DFT results

cubic Ba3AsCl3 (Pm-3m) by r2SCAN+rVV10 → volume per atom 37.8 Å3/atom
triclinic Sr5Ca3Ru2N8 (P1) by DFT (PBEsol) → volume per atom 16.4 Å3/atom
rhombohedral Sr4PbO6 (R-3c) by DFT (LDA) → volume per atom 15.2 Å3/atom
InGaSSe (P3m1), +1.5% biaxial strain in the (0001) plane by rev-vdW-DF2 → volume per atom 26.0 Å3/atom
trigonal InGa5Sb6 (P3m1), -2% equibiaxial strain in (10-10) by HSE12s → volume per atom 29.0 Å3/atom
monoclinic CsFe2Cl8 (C2/m) by r2SCAN+U+rVV10 → volume per atom 30.5 Å3/atom
orthorhombic NbMo (Imma) by DFT (r2SCAN) → volume per atom 16.6 Å3/atom
hexagonal HoPt2In (P63/mmc) by DFT (r2SCAN) → volume per atom 19.9 Å3/atom
triclinic La2Y3Mg (P-1) by DFT (r2SCAN) → volume per atom 33.0 Å3/atom
orthorhombic Al2PSb (Pmc21), -1.2% [001] uniaxial strain by DFT (LDA) → volume per atom 23.9 Å3/atom
monoclinic Cu6Si2O7 (C2/m) by DFT (r2SCAN) → volume per atom 11.2 Å3/atom
tetragonal AgIn2Ga2 (P4/mbm) by DFT (r2SCAN) → volume per atom 21.4 Å3/atom
trigonal LaPdBr (P-3m1) by r2SCAN+rVV10 → volume per atom 29.2 Å3/atom
rhombohedral Ga2Al3 (R-3m) by DFT (r2SCAN) → volume per atom 16.4 Å3/atom
NaIrTe2 (P63/mmc), -1.5% biaxial strain in the (0001) plane by DFT (PBEsol) → volume per atom 25.4 Å3/atom
orthorhombic TaW (Cmmm) by DFT (r2SCAN) → volume per atom 16.8 Å3/atom